compound & symmetry & system & functional & remark & result \\
\hline
AgHg$_2$BS$_4$ & #31 & S on the Hg site (SHg) & r²SCAN with HSE06 band edges & further charges may be stable & unpaired electron number in the q = +2 state 0.00; unpaired electron number in the q = +1 state 1; unpaired electron number in the q = 0 state 0.00 \\
KH$_2$PO$_3$S & #8 & T = 300 K & r2SCAN & - & lattice heat conductivity 1.4 W m-1 K-1; lattice thermal conductivity κ$_{pure}$ of isotopically pure material 1.4 W m-1 K-1; lattice thermal conductivity including grain-boundary scattering (100 nm grains) 1.2 W m-1 K-1; lattice thermal diffusivity (D$_{lat}$) 0.80 mm²/s; isochoric heat capacity Cv 1.70 MJ/(m³ K); heat-capacity-weighted mean anharmonic linewidth relative to frequency (%) 5.1 \\
CsFe3(SeO3)2F6 & P-3m1 & - & r²SCAN+U & - & average Bader volume of Cs 36.7 Å³; average Bader volume of Fe 7.4 Å³; average Bader volume of Se 15.3 Å³; average Bader volume of O 16.0 Å³; average Bader volume of F 14.4 Å³ \\
Y$_5$Zn$_2$Bi & #140 & - & r2SCAN & - & formation energy from the elements -0.51 eV per atom \\
RbZn2AlS4 & I-42m & - & vdW-DF-cx & doubtful & harmonic mean of the directional hole effective masses 1.917 mₑ \\
Na2CrTi2S6 & C2/m & - & r2SCAN & - & energy above the ground-state hull 8 meV atom⁻¹; E$_{coh}$ 4.44 eV per atom; calculated density 2.98 g/cc \\
DyRe2 & P63/mmc & - & r2SCAN & - & atomic volume 18.5 Å³/atom \\
Mn$_{12}$O$_7$F$_{17}$ & #1 & - & r²SCAN+U & - & elastic constant C$_{45}$ -9.5 GPa; elastic constant C$_{46}$ -3.0 GPa; elastic constant C$_{56}$ 1.6 GPa \\
SrCaIr$_2$Fe$_2$Sn$_4$ & #21 & - & r²SCAN+rVV10 & not the ground state & atomic volume 21.8 Å³/atom \\
PtGeSe$_4$ & #12 & T = 300 K & r²SCAN+rVV10 & - & lattice heat conductivity 15 W m-1 K-1; lattice thermal conductivity κ$_{pure}$ of isotopically pure material 15 W m-1 K-1; lattice thermal conductivity including grain-boundary scattering (100 nm grains) 8.3 W m-1 K-1; lattice thermal diffusivity (D$_{lat}$) 8.4 mm²/s; isochoric heat capacity Cv 1.76 MJ/(m³ K); heat-capacity-weighted mean anharmonic linewidth relative to frequency (%) 0.64 \\
V3Ga2C & P4132 & - & r2SCAN & - & shear modulus 125 GPa; Young's modulus (Y) 311 GPa; ν 0.25; calculated density 7.02 g/cc; hydrostatic bulk modulus 206 GPa; A^U 0.03 \\
HoMn$_{12}$ & #119 & - & r2SCAN & - & bulk modulus B$_0$ 68 GPa \\
m-hafnia & - & Ba-on-Hf substitution (BaHf) & HSE06 & the host may rearrange around Ba_Hf(0) & metastable (0/-1) CTL above the VBM 1.62 eV; metastable (0/-1) CTL below the CBM 4.06 eV \\
C$_{16}$H$_{20}$MnN$_8$O$_6$ & #2 & - & r²SCAN+rVV10 and HSE06 & - & ν of the strongest IR band 3359 cm-1; infrared intensity I$_{IR}$ of the strongest IR-active phonon 5859 km/mol; total IR intensity 20398 km/mol; maximum polar-mode LO frequency ω$_{LO}$ 3388 cm-1 \\
BaCuCmSe3 & Cmcm & - & r²SCAN+rVV10 & - & energy above the ground-state hull 0.0 meV atom⁻¹; E$_{coh}$ 4.89 eV per atom; calculated density 7.24 g/cc; total magnetization 0.00 μB per formula unit; DFT+SOC formation energy -1.776 eV per atom \\
CaNi4As2 & R-3m & - & r2SCAN & - & V$_{zz}$ at the Ca nucleus -0.75 ×10²¹ V/m²; (V$_{xx}$ − V$_{yy}$)/V$_{zz}$ at the Ca site 0.00; magnitude of the Ca quadrupole coupling constant 0.736 MHz; max. NQR freq. (Ca) 0.158 MHz; V$_{zz}$ at the As nucleus -6.11 ×10²¹ V/m²; (V$_{xx}$ − V$_{yy}$)/V$_{zz}$ at the As site 0.00 \\
C16H10Br2F4N6O2 & P-1 & - & r²SCAN+rVV10 & - & number of 2p electrons per carbon atom in filled states 2.5; C 2p-band center vs. VBM (occupied states) -5.66 eV; number of 1s electrons per hydrogen atom in filled states 0.6; H 1s-band center vs. VBM (occupied states) -6.52 eV; number of 2p electrons per oxygen atom in filled states 4.7; O 2p-band center vs. VBM (occupied states) -2.73 eV \\
Mg$_5$Rh & #12 & (001)-oriented surface, Mg termination above Mg and Rh & r2SCAN & - & work function φ 3.42 eV \\
ZnGaPO & Pca21 & - & SevenNet-l3i5 (machine-learned potential) & without LO-TO splitting & highest optical phonon frequency at Γ 439 cm-1 \\
Ti$_3$PtC & #167 & - & r2SCAN & - & reflectance at a wavelength of 450 nm 48 %; reflectance at a wavelength of 550 nm 47 %; reflectance at a wavelength of 633 nm 42 %; reflectance at a wavelength of 650 nm 42 % \\
Ag2HgSiTeS3 & Cm & (111) surface & r²SCAN+rVV10 & - & surface energy γ 0.41 J m⁻² \\
Cu6GaSb & Pmm2 & at 5 GPa & r²SCAN+D3(BJ) & - & calculated E$_g$ 0.00 eV \\
perovskite YGaO$_3$ & #62 & (100)-oriented surface, film 8.3 angstroms in thickness & HSE06 & - & surface energy γ 1.32 J m⁻² \\
YRuPO & #129 & - & r2SCAN & - & ρ(300 K) 47.8 uOhm cm \\
HfPd$_9$Bi$_2$ & #123 & - & r2SCAN & - & magnitude of the Bi quadrupole coupling constant 63.0 MHz; max. NQR freq. (Bi) 10.5 MHz \\
ScMg$_2$Au & #63 & - & r2SCAN & - & L* (CIELAB colour) 84; a* (CIELAB colour) -2; CIE b* 12; C*$_{ab}$ 12 \\
Cs2TcI4Br2 & C2/m & - & r²SCAN+rVV10 & - & V$_{zz}$ at the Cs nucleus 1.38 ×10²¹ V/m²; (V$_{xx}$ − V$_{yy}$)/V$_{zz}$ at the Cs site 0.22; magnitude of the Cs quadrupole coupling constant 0.114 MHz; max. NQR freq. (Cs) 0.024 MHz; V$_{zz}$ at the Tc nucleus -3.72 ×10²¹ V/m²; (V$_{xx}$ − V$_{yy}$)/V$_{zz}$ at the Tc site 0.17 \\
BiCuP$_2$Se$_6$ & #148 & - & r²SCAN+rVV10 & - & bulk modulus B$_0$ 28 GPa \\
1T-vanadium diselenide & - & under uniaxial strain of +2% in the [0001] direction & r²SCAN+D3(BJ) & without LO-TO splitting & highest optical phonon frequency at Γ 318 cm-1 \\
Sr$_4$AsI$_5$ & #12 & - & r²SCAN+rVV10 & - & conduction-band effective mass 0.53 mₑ \\
Pt3In0.25Mn0.75 & Pm-3m & random alloy & r2SCAN & - & mean nearest-neighbour Pt–In distance 2.82 Å; mean nearest-neighbour Pt–Mn distance 2.77 Å \\
Y2SiMoO8 & I-4 & - & LDA+U & - & calculated minimum vertical band gap 2.495 eV \\